{"formula": "Sc4Au5Al", "sg": "P4/mmm", "xc": "r2SCAN meta-GGA", "hyperbolic bandwidth [eV]": 0.00, "mean imaginary dielectric constant ε₂ due to interband transitions at wavelengths of 800 to 2500 nm": 32}
{"formula": "SrPdIn", "sg": "C2/m", "xc": "r2SCAN meta-GGA", "hyperbolic bandwidth [eV]": 0.00, "mean imaginary dielectric constant ε₂ due to interband transitions at wavelengths of 800 to 2500 nm": 34}